Calculated properties

At the DFT-r2SCAN level, ordered Hf0.25Ti0.75N (201) (space group Cmmm, orthorhombic) (remark: on (201), with the saddle 0.17 eV below the gas) shows a r2SCAN activation energy for NH3 dissociation from the gas phase of 0.00 eV.
At the DFT-r2SCAN level, Sc4SeS2 (0001) (space group R-3m, rhombohedral) (remark: on (0001), with the saddle 0.39 eV below the gas) shows a r2SCAN activation energy for NH3 dissociation from the gas phase of 0.00 eV.